Calculated properties

monoclinic HfO2 (P21/c), Mg on Hf's site next to Sc on Hf's site
functional: DFT-HSE06
remark: the host may rearrange around Mg_Hf–Sc_Hf(+2); the host may rearrange around Mg_Hf(+1); the host may rearrange around Sc_Hf(+1)
association energy (positive means attraction) for (Mg_Hf–Sc_Hf)•• from Mg_Hf• + Sc_Hf•: 0.68 eV